DFT results

Cu7LaO12 [Im-3] was studied in MACE-MPA-0 (machine-learned potential), where its conventional cell volume equals 405.4 Å³ and its number of formula units Z equals 2.